DFT results

At the r2SCAN+rVV10 level, SrCeF₆ [Amm2] shows a M_tot of 0.00 μB per formula unit.